formula; space group; method; remark; total magnetic moment [μB per formula unit]
rutile O2Sn; P42/mnm, tetragonal; r2SCAN+rVV10; -; 0.00
Ag2CoLi4O4; P42/nmc, tetragonal; DFT-r2SCAN; another spin order may be lower; 3.00
zinc blende HgTe; -; DFT-PBEsol; -; 0.00
BaCoO2; P3121; DFT-PBE; -; 0.00
EuN2Sn; P3m1, trigonal; SCAN; another spin order may be lower; 6.64
Pd6TiZr; P4/mmm, tetragonal; DFT-r2SCAN; -; 0.00
SrCd2I6; P-3m1; r2SCAN+rVV10; -; 0.00
Ba2P4Sn2Th; P-3m1, trigonal; r2SCAN+rVV10; -; 0.00
CMo2Si2Sr; P4/mmm, tetragonal; DFT-r2SCAN; -; 0.00
CsBiHf2S6; Pnma; r2SCAN+rVV10; -; 0.00
In32GeBi30Te; P-43m; r2SCAN+rVV10; -; 0.00
Mg6O8Ti; Fm-3m, cubic; DFT-HSE06; -; 0.00